CaLa3Mg2 (P4/mmm) / r2SCAN meta-GGA / energy above hull (E_hull) 26 meV/atom / E_coh 2.94 eV per atom / N(E_F) 0.65 per eV per atom / unenhanced Sommerfeld coefficient γ 9.24 mJ/(mol K²) / ρ_calc 4.05 g cm⁻³
TiTaF7 (C2/m) / PET-OMat, harmonic, on a structure that the potential relaxed and DFT didn't / MLIP ratio of the top to the bottom of the first phonon gap (1 if gapless) 1 / ZPE (MLIP) 54.5 meV/atom / MLIP vibrational entropy S_vib at 298 K 197.1 J/(mol K)
La4MgZn (No. 123) / r2SCAN meta-GGA / energy above hull (E_hull) 6 meV/atom / E_coh 3.31 eV per atom / N(E_F) 0.66 per eV per atom / unenhanced Sommerfeld coefficient γ 9.30 mJ/(mol K²) / ρ_calc 5.58 g cm⁻³
Sr4Ag2Au5 (No. 10) / r2SCAN meta-GGA / energy above hull (E_hull) 57 meV/atom / E_coh 3.35 eV per atom / N(E_F) 0.32 per eV per atom / unenhanced Sommerfeld coefficient γ 8.4 mJ/(mol K²) / ρ_calc 8.82 g cm⁻³ / E_form (SOC) -0.612 eV per atom
AgTa2O6 (P4/mmm) / r2SCAN meta-GGA / energy above hull (E_hull) 124 meV/atom / E_coh 6.31 eV per atom / N(E_F) 0.51 per eV per atom / unenhanced Sommerfeld coefficient γ 10.80 mJ/(mol K²) / ρ_calc 7.72 g cm⁻³ / E_form (SOC) -2.328 eV per atom
ZrHfCrSe (Amm2), 1 + 1 superlattice / PBEsol+DMFT (remark: doubtful: the result may owe much to the strain of another method's geometry) / Sommerfeld constant 12.452 mJ/(mol K²)
Sr2IrSn8 (No. 123) / r2SCAN meta-GGA / energy above hull (E_hull) 93 meV/atom / E_coh 3.67 eV per atom / N(E_F) 0.24 per eV per atom / unenhanced Sommerfeld coefficient γ 6.2 mJ/(mol K²) / ρ_calc 7.55 g cm⁻³ / E_form (SOC) -0.315 eV per atom
silver chromium dioxide (AgCrO2) (No. 13) / r2SCAN+U / isochoric heat capacity C_V at T = 50 K 14.0 J/(mol K) / isochoric heat capacity C_V at T = 100 K 31.6 J/(mol K) / isochoric heat capacity C_V at T = 200 K 59.6 J/(mol K) / isochoric heat capacity C_V at T = 298 K 76.4 J/(mol K) / isochoric heat capacity C_V at T = 600 K 92.8 J/(mol K) / isochoric heat capacity C_V at T = 1000 K 97.2 J/(mol K)
InAlPAs (No. 115) / r2SCAN meta-GGA / softest optical mode frequency at q = 0 (negative if unstable) 58.52 cm⁻¹ / mean coefficient of linear thermal expansion at T = 300 K 4.617 ×10⁻⁶ K⁻¹ / overall Grueneisen parameter (T = 300 K) 0.658 / C_P(T = 300 K) 89.36 J/(mol K) / entropy at 298.15 K 116.36 J/(mol K)
Ca3Au2In3 (No. 189) / r2SCAN meta-GGA / energy above hull (E_hull) 47 meV/atom / E_coh 3.21 eV per atom / N(E_F) 0.42 per eV per atom / unenhanced Sommerfeld coefficient γ 7.92 mJ/(mol K²) / ρ_calc 7.03 g cm⁻³ / E_form (SOC) -0.683 eV per atom
Y8RhAu2 (No. 12) / r2SCAN meta-GGA / energy above hull (E_hull) 55 meV/atom / E_coh 4.63 eV per atom / N(E_F) 0.64 per eV per atom / unenhanced Sommerfeld coefficient γ 16.6 mJ/(mol K²) / ρ_calc 6.81 g cm⁻³ / E_form (SOC) -0.539 eV per atom
Zr5Rh (No. 65) / r2SCAN meta-GGA / energy above hull (E_hull) 48 meV/atom / E_coh 5.90 eV per atom / N(E_F) 1.20 per eV per atom / unenhanced Sommerfeld coefficient γ 16.98 mJ/(mol K²) / ρ_calc 7.28 g cm⁻³
La6Mg5Sb (No. 65) / r2SCAN meta-GGA / energy above hull (E_hull) 55 meV/atom / E_coh 3.21 eV per atom / N(E_F) 0.78 per eV per atom / unenhanced Sommerfeld coefficient γ 22.1 mJ/(mol K²) / ρ_calc 4.77 g cm⁻³ / E_form (SOC) -0.317 eV per atom
HfRhPt4 (No. 12) / r2SCAN meta-GGA / energy above hull (E_hull) 80 meV/atom / E_coh 6.46 eV per atom / N(E_F) 0.73 per eV per atom / unenhanced Sommerfeld coefficient γ 10.32 mJ/(mol K²) / ρ_calc 18.78 g cm⁻³ / E_form (SOC) -0.683 eV per atom
Ti3Co3RuAl (No. 20) / PBEsol+DMFT / Sommerfeld constant 27.984 mJ/(mol K²)
Nb6MnRh (No. 139) / r2SCAN meta-GGA / energy above hull (E_hull) 73 meV/atom / E_coh 6.01 eV per atom / N(E_F) 0.62 per eV per atom / unenhanced Sommerfeld coefficient γ 11.60 mJ/(mol K²) / ρ_calc 8.79 g cm⁻³
Ag3MnO4 (C2/m) / r2SCAN+U / energy above hull (E_hull) 65 meV/atom / N(E_F) 0.27 per eV per atom / unenhanced Sommerfeld coefficient γ 5.04 mJ/(mol K²) / ρ_calc 7.31 g cm⁻³
CaCu2SiS2Se2 (No. 42) / r2SCAN meta-GGA / softest optical mode frequency at q = 0 (negative if unstable) 54.10 cm⁻¹ / mean coefficient of linear thermal expansion at T = 300 K 11.96 ×10⁻⁶ K⁻¹ / overall Grueneisen parameter (T = 300 K) 1.240 / C_P(T = 300 K) 183.44 J/(mol K) / entropy at 298.15 K 264.80 J/(mol K)
amorphous ZrCo (atomic ratio Zr:Co = 67:33) / r2SCAN meta-GGA (remark: a learned potential made the glass) / phonon contribution to the entropy at 300 K 4.52 k_B per atom / vibrational zero-point energy 26.2 meV/atom
La4NiGa3 (Pmm2) / r2SCAN meta-GGA / energy above hull (E_hull) 40 meV/atom / E_coh 4.17 eV per atom / N(E_F) 0.87 per eV per atom / unenhanced Sommerfeld coefficient γ 16.40 mJ/(mol K²) / ρ_calc 6.46 g cm⁻³
Mn4Ga2CN (No. 164) / r2SCAN meta-GGA / energy above hull (E_hull) 41 meV/atom / E_coh 4.15 eV per atom / N(E_F) 0.25 per eV per atom / unenhanced Sommerfeld coefficient γ 4.64 mJ/(mol K²) / ρ_calc 6.80 g cm⁻³
Ti4AlN2 (No. 63) / r2SCAN meta-GGA / energy above hull (E_hull) 73 meV/atom / E_coh 5.85 eV per atom / N(E_F) 0.46 per eV per atom / unenhanced Sommerfeld coefficient γ 7.56 mJ/(mol K²) / ρ_calc 4.67 g cm⁻³
Mn2Pt3Ga (No. 12) / r2SCAN meta-GGA / energy above hull (E_hull) 23 meV/atom / E_coh 5.11 eV per atom / N(E_F) 0.24 per eV per atom / unenhanced Sommerfeld coefficient γ 3.48 mJ/(mol K²) / ρ_calc 14.41 g cm⁻³ / E_form (SOC) -0.693 eV per atom
Ag5Au (No. 123) / r2SCAN meta-GGA / energy above hull (E_hull) 15 meV/atom / E_coh 2.99 eV per atom / N(E_F) 0.26 per eV per atom / unenhanced Sommerfeld coefficient γ 3.66 mJ/(mol K²) / ρ_calc 11.76 g cm⁻³ / E_form (SOC) -0.027 eV per atom
Co2CuAl4 (No. 12) / PBEsol+DMFT / Sommerfeld constant 19.229 mJ/(mol K²)
Ba2Ca3Zn2 (No. 65) / r2SCAN meta-GGA / energy above hull (E_hull) 35 meV/atom / E_coh 2.01 eV per atom / N(E_F) 0.99 per eV per atom / unenhanced Sommerfeld coefficient γ 16.31 mJ/(mol K²) / ρ_calc 3.35 g cm⁻³
HfVNi2Ge4 (No. 99), with the lattice vectors of HfTiNi2Ge4 / PBEsol+DMFT / Sommerfeld constant 28.312 mJ/(mol K²)
V6WMo (No. 123) / r2SCAN meta-GGA / energy above hull (E_hull) 10 meV/atom / E_coh 5.26 eV per atom / N(E_F) 1.28 per eV per atom / unenhanced Sommerfeld coefficient γ 24.08 mJ/(mol K²) / ρ_calc 8.72 g cm⁻³ / E_form (SOC) -0.054 eV per atom
amorphous C65H35 at 1.858 g/cm³ / r2SCAN+rVV10 (remark: a learned potential made the glass) / phonon contribution to the entropy at 300 K 0.653 k_B per atom / vibrational zero-point energy 216 meV/atom
LaSc2 (P-3m1) / r2SCAN meta-GGA / energy above hull (E_hull) 77 meV/atom / E_coh 3.92 eV per atom / N(E_F) 0.95 per eV per atom / unenhanced Sommerfeld coefficient γ 6.69 mJ/(mol K²) / ρ_calc 4.42 g cm⁻³
Co2Al9:Fe (1 Fe_Co per 4 Co sites) / r2SCAN meta-GGA / ΔV/V on formation from the elements -1.67 % / formation enthalpy -0.254 eV/atom / energy relative to the lowest-energy decomposition products 0.0019 eV/atom
VMo2Al (P42/mmc) / r2SCAN meta-GGA / energy above hull (E_hull) 25 meV/atom / E_coh 5.13 eV per atom / N(E_F) 0.57 per eV per atom / unenhanced Sommerfeld coefficient γ 5.32 mJ/(mol K²) / ρ_calc 7.63 g cm⁻³